First-principles data

Calculations on Ga₂CuNiLa (P4/nmm, #129) with r2SCAN yield an ε2^inter(0.5 eV) of 73, an ε2^inter(0.75 eV) of 47, an ε2^inter(1 eV) of 35, an ε2^inter(1.25 eV) of 24, an ε2^inter(1.5 eV) of 20 and an ε2^inter(2 eV) of 12.

Calculations on Cs₃B₆H₁₂Se₄Br (P6₃mc, #186) with r2SCAN yield an elastic stiffness C11 of 22.0 GPa, an elastic stiffness C12 of 6.3 GPa, an elastic stiffness C13 of 7.5 GPa, an elastic stiffness C33 of 26.6 GPa and an elastic stiffness C44 of 7.8 GPa.